Calculated properties

formula & symmetry & functional & remark & result \\
\hline
YMgRh2Ge2 & P-3m1, trigonal & AM05 & - & unit cell volume (6 atoms) 102.0 Å³ \\
HfNb2N & P4/nmm, tetragonal & PET-MAD-S 1.6 (machine-learned potential) & - & unit cell volume (Z = 2) 119.8 Å³; volume per atom 14.97 Å³ \\
Pt5InGe & P4/mmm, tetragonal & r²SCAN & - & unit cell volume 114.4 Å³; number of atoms in the cell 7; volume per atom 16.34 Å³ \\
NiCuSi & P6_3/mmc, hexagonal & r²SCAN & - & unit cell volume 67.14 Å³; number of formula units Z 2 \\
KInCl2 & Cmcm, orthorhombic & r2SCAN+rVV10 & - & unit cell volume (Z = 4) 469.1 Å³ \\
Mn3SbTe3 & P63/m & r2SCAN+rVV10 & - & unit cell volume 376.3 Å³; number of atoms in the cell 14; volume per atom 26.88 Å³ \\
Li2PdP & P6_3/mmc, hexagonal & r²SCAN & - & unit cell volume (Z = 2) 114.5 Å³; volume per atom 14.31 Å³ \\
CaAl2ZrO6 & R3, rhombohedral & MACE-MPA-0+D3(BJ) (machine-learned potential) & - & unit cell volume (hexagonal axes, 30 atoms) 306.5 Å³ \\
Y4CGa2 & I4/mmm, tetragonal & PBEsol & - & unit cell volume (14 atoms) 326.4 Å³; volume per atom 23.32 Å³ \\
ScGaO3 & P6_3/mmc, hexagonal & PBEsol & - & unit cell volume (Z = 2) 109.5 Å³ \\
TiSi2C3 & P6_3mc, hexagonal & PBEsol & - & unit cell volume 134.0 Å³; number of atoms in the cell 12 \\
SrAl2O(BO3)2 & R32, rhombohedral & r²SCAN & - & unit cell volume (hexagonal axes) 501.8 Å³; number of formula units Z 3; volume per atom 13.94 Å³ \\
NiAs & Cmc21 & PBE & - & unit cell volume (24 atoms) 348.7 Å³ \\
RuVO4 & I41md & r²SCAN & - & unit cell volume (24 atoms) 241.9 Å³ \\
YSi2 (yttrium disilicide) & P6/mmm, hexagonal & LDA & - & unit cell volume (Z = 1) 54.35 Å³ \\
VTaCSe2 & P3m1, trigonal & BEEF-vdW & - & unit cell volume 85.71 Å³; number of formula units Z 1 \\
GeO2 & C2/m & r²SCAN & - & unit cell volume 176.5 Å³; number of formula units Z 6; volume per atom 9.803 Å³ \\
Li3MnPt4Sn4 & P-43m, cubic & HSE12s & not the ground state & unit cell volume 237.0 Å³; number of formula units Z 1; volume per atom 19.75 Å³ \\
Li2PdIn & F-43m, cubic & MACE-MPA-0 (machine-learned potential) & - & unit cell volume (Z = 4) 265.4 Å³; volume per atom 16.58 Å³ \\
NiCu2Al & I4/mmm & MACE-MPA-0 (machine-learned potential) & - & unit cell volume (8 atoms) 96.27 Å³ \\
Ti6FeC7 & R-3 & r²SCAN & - & unit cell volume (hexagonal axes) 415.0 Å³; number of atoms in the cell 42; volume per atom 9.880 Å³ \\
Be2Ni5Mn4Al2Ge5O24 & P1 & r²SCAN & - & unit cell volume 423.8 Å³; number of atoms in the cell 42 \\
wurtz-stannite Ag2CdGeS4 & - & r²SCAN & - & unit cell volume (16 atoms) 367.8 Å³ \\
Cr2CO & P-6m2, hexagonal & PBEsol+U & doubtful & unit cell volume (4 atoms) 33.29 Å³ \\